Calculated properties

compound, space group, method, result
Ir2Ni2Co3, C2/m, r²SCAN, cell volume 167.7 Å³; number of atoms in the cell 14
MgBaTe2, Cm, DFT-LDA, volume of the conventional unit cell (Z = 2) 257.6 Å³; volume per atom 32.19 Å³